{"formula": "SSeV", "sg": "#156", "case": "using the HfSSe cell parameters", "xc": "HSE06+D3(BJ)", "calculated band gap [eV]": 0.00}
{"formula": "MnOSe6Y4", "sg": "#186", "case": "at 300 kelvin", "xc": "r²SCAN", "lattice thermal conductivity along the a axis [W/(m·K)]": 0.53, "phonon thermal conductivity along b [W/(m·K)]": 0.53, "c-axis phonon thermal conductivity kph [W/(m·K)]": 0.93}
{"formula": "Sc6PdC4", "sg": "Cmcm", "xc": "r²SCAN", "scandium 3d occupation number per atom": 1.7, "palladium 4d occupation number per atom": 9.4, "centre of gravity of the occupied Pd 4d states with respect to the Fermi energy [eV]": -3.64, "carbon 2p occupation number per atom": 3.5, "centre of gravity of the occupied C 2p states with respect to the Fermi energy [eV]": -1.61}
{"formula": "Ni3Ge on Ge(111)", "xc": "r2SCAN with HSE06 band edges", "electron injection barrier [eV]": 0.720, "hole injection barrier [eV]": -0.0677}
{"formula": "(100) intermetallic FePd surface", "sg": "#11", "xc": "r²SCAN", "γ_surf [J m⁻²]": 1.84}
{"formula": "MgMn4Cr2O12", "sg": "C2", "xc": "r2SCAN+U+rVV10", "calculated Eg (direct) [eV]": 1.61}
{"formula": "cobalt germanide CoGe2", "sg": "#12", "case": "(100) surface, film 7.2 angstroms in thickness", "xc": "HISS", "N(E) within ~0.2 eV of EF [states/eV per atom]": 0.300}
{"formula": "copper nickel fluoride Cu3NiF6", "sg": "#2", "xc": "r2SCAN+U", "C11 [GPa]": 39.0, "C12 [GPa]": 42.0, "C13 [GPa]": 39.9, "C22 [GPa]": 90.3, "C23 [GPa]": 58.0, "C33 [GPa]": 121}